DFT results

Cd₄MgSe₂Te₃ in I4̄m2 by MACE-MPA-0 (machine-learned potential) → cell volume V 666.1 Å³, number of atoms in the cell 20, volume per atom 33.31 Å³
Cu-Sn compound Cu₆Sn in R3̄m by BEEF-vdW → unit cell volume (hexagonal axes, Z = 3) 291.7 Å³, volume per atom 13.89 Å³